| Crystal | Space group | Theory | Result |
|---|---|---|---|
| orthorhombic F6 Mg1 Rb1 Rh1 | No. 74 | r2SCAN shifted to the HSE06 gap | RI at 589 nm (along a) 1.61; refractive index along the b axis at 589 nm 1.54; index of refraction along c at a wavelength of 589 nm 1.52 |
| rhombohedral Mn1 O6 Pd1 Sr2 | No. 166 | r2SCAN+U shifted to the HSE06 gap | refractive index for 589 nm light polarised normal to the c axis 3.23; index of refraction along c at a wavelength of 589 nm 3.14 |
| orthorhombic Co1 O8 Sr4 Ti1 | No. 65 | r2SCAN+U shifted to the HSE06 gap | RI at 589 nm (along a) 2.36; refractive index along the b axis at 589 nm 2.39; index of refraction along c at a wavelength of 589 nm 2.38 |
| triclinic Br11 Na1 | No. 2 | r2SCAN+rVV10 shifted to the HSE06 gap | refractive index n at 43° from [010] (λ = 589 nm) 2.34; refractive index (589 nm, 21° from c) 2.66; refractive index n at 42° from [100] (λ = 589 nm) 2.87 |
| BiCdSe2Br | Pnma | r2SCAN+rVV10 shifted to the HSE06 gap | RI at 589 nm (along a) 3.28; refractive index along the b axis at 589 nm 3.78; index of refraction along c at a wavelength of 589 nm 3.45 |
| monoclinic Ac1 F7 Rh1 | No. 4 | r2SCAN shifted to the HSE06 gap | index of refraction at 589 nm almost perpendicular to the ab-plane 1.63; refractive index n at 15° from [010] (λ = 589 nm) 1.70; refractive index n at 15° from [100] (λ = 589 nm) 1.71 |
| triclinic Cs1 Ga1 H3 | No. 2 | r2SCAN shifted to the HSE06 gap | refractive index n at 27° from [100] (λ = 589 nm) 1.81; refractive index n at 6° from [010] (λ = 589 nm) 1.85; refractive index (589 nm, 33° from c) 1.93 |
| C24H36N10Ni | P-1 | r2SCAN+rVV10 shifted to the HSE06 gap | refractive index n at 36° from [100] (λ = 589 nm) 1.69; refractive index (589 nm, 41° from c) 1.77; refractive index n at 40° from [010] (λ = 589 nm) 1.86 |
| rhombohedral Br1 H2 Pr1 | No. 166 | r2SCAN+rVV10 shifted to the HSE06 gap | refractive index for 589 nm light polarised normal to the c axis 2.48; index of refraction along c at a wavelength of 589 nm 2.22 |
| Cs4B9Se9 | P-1 | r2SCAN+rVV10 shifted to the HSE06 gap | refractive index n at 22° from [010] (λ = 589 nm) 2.13; refractive index n at 46° from [100] (λ = 589 nm) 2.14; refractive index n at 44° from [100] (λ = 589 nm) 2.15 |
| tetragonal Ga1 Na1 S4 Zn2 | No. 121 | r2SCAN shifted to the HSE06 gap | refractive index for 589 nm light polarised normal to the c axis 2.28; index of refraction along c at a wavelength of 589 nm 2.27 |
| C13H7Cl2FO2 | P21 | r2SCAN+rVV10 shifted to the HSE06 gap | refractive index along the b axis at 589 nm 1.66; refractive index (589 nm, 39° from c) 1.84; refractive index n at 25° from [100] (λ = 589 nm) 2.09 |